First-principles data

lithium samarium sulfide (LiSmS2) (space group P4/mmm)
functional: MACE-MPA-0 (machine-learned potential)
energy relative to the R-3m ordering: 67.47 meV per atom